formula & space group & functional & conventional cell volume [Å³] & number of formula units Z & volume per atom [Å³] \\
\hline
Ga$_3$AlN$_4$ & Pm & PET-OMAD-S (machine-learned potential) & 89.22 & 1 & 11.15 \\